Compound	Symmetry	Method	Bulk modulus K [GPa]
Li3Sc3Ag3Al2Ga	Imm2	MACE-MPA-0 (machine-learned potential)	70